## cubic PbTe(100) covered by tetragonal NbP(001)
r2SCAN+rVV10 results
shortest distance across the interface: 2.87 Å

## tetragonal HgCdTe2(001) [zincblende (100)] covered by hexagonal Ti(10-10)
r2SCAN+rVV10 results
shortest distance across the interface: 2.75 Å
interface dipole: -0.570 eV

## P4/mmm TiAl(110) on Fm-3m NaF(100)
r2SCAN+rVV10 results
shortest distance across the interface: 2.05 Å
interface dipole: 2.11 eV

## Ruddlesden-Popper Ca3Ti2O7(100) covered by CsCl-type PrCd(100)
r2SCAN+rVV10 results
shortest distance across the interface: 2.31 Å
interface dipole: 1.38 eV